When rhombohedral CsTlV$_2$Br$_8$ (space group R$\bar{3}$) is calculated with r2SCAN+U+rVV10, the energy above hull (E$_{hull}$) is 86 meV atom⁻¹, the crystallographic density D$_x$ is 4.20 g cm⁻³ and the formation enthalpy with spin-orbit coupling is -1.130 eV per atom.
When orthorhombic K$_4$TlF$_5$ (space group Immm) is calculated with r2SCAN meta-GGA, the energy above hull (E$_{hull}$) is 12 meV atom⁻¹, the cohesive energy (E$_{coh}$) is 3.70 eV per atom, the crystallographic density D$_x$ is 3.90 g cm⁻³ and the formation enthalpy with spin-orbit coupling is -2.689 eV per atom.